* LaCuCdAs2 [P3m1], Zn substituting for Cu, 1 in 6: HSE calculated largest energy gap near the Fermi level 0.554 eV, calculated occupied-unoccupied gap 0.000 eV
* Hf (0001)/cubic LaAlO<sub>3</sub> (110) Schottky contact: r2SCAN+rVV10 with HSE06 band edges (remark: this method failed a lab check: a barrier's change between two metals on one substrate) barrier height Φ<sub>Bn</sub> 0.316 eV, barrier height Φ<sub>Bp</sub> 4.55 eV
* Ga<sub>2</sub>AlNP<sub>2</sub> [P3m1, no. 156]: r²SCAN lowest optical phonon frequency at Γ (imaginary shown as negative) 81.92 cm-1
* Fe<sub>2</sub>Rh<sub>3</sub>Ir<sub>5</sub> [C2/m, no. 12]: r²SCAN unscreened plasma frequency 2.80 eV, root mean square (RMS) electron velocity on the Fermi surface 2.26 ×10⁵ m/s, resistivity–mean free path product (ρλ) 15.7 ×10⁻¹⁶ Ω m², lowest Drude plasma frequency 2.60 eV, max. plasma freq. 3.00 eV, ρλ product along the best axis 13.6 ×10⁻¹⁶ Ω m²
* Ho5S4 [R-3m], (10-17) surface: r²SCAN work function φ 2.67 eV
* Fe<sub>4</sub>Co<sub>8</sub>GaSi<sub>3</sub> [R-3m, no. 166]: r²SCAN mean atomic volume 11.1 Å^3/atom
* LiMnBO<sub>3</sub> [P-6, no. 174]: r2SCAN+U (remark: without LO-TO splitting) highest phonon wavenumber at q = 0 (without LO–TO splitting) 1342 cm-1
* Sr<sub>2</sub>Pt<sub>4</sub>InGa<sub>3</sub> [P-4m2, no. 115]: r²SCAN absorption cross section per particle volume (C<sub>abs</sub>/V) for a small sphere immersed in water, 400 to 700 nm 28 μm²/μm³, absorption cross section per particle volume (C<sub>abs</sub>/V) for a small sphere immersed in water, 700 to 1350 nm 5.0 μm²/μm³
* C<sub>6</sub>H<sub>6</sub>KLiO<sub>7</sub> [P-1, no. 2]: r2SCAN+rVV10 bulk modulus 30 GPa
* BaSrPdF<sub>6</sub> [Aea2, no. 41]: r²SCAN rms vibrational amplitude of barium along a single axis at T = 0 K 0.038 Å, rms vibrational amplitude of strontium along a single axis at T = 0 K 0.042 Å, rms vibrational amplitude of palladium along a single axis at T = 0 K 0.039 Å, rms vibrational amplitude of fluorine along a single axis at T = 0 K 0.069 Å
* non-crystalline Sn<sub>0.52</sub>In<sub>0.48</sub>O<sub>x</sub>: r2SCAN with HSE06's shift (remark: a learned potential made the glass) n(633 nm) 2.105
* (101)-oriented Fe<sub>3</sub>Co surface [Immm, no. 71], terminated by a half layer of Fe over Fe and Co: r²SCAN specific surface energy 2.95 J/m^2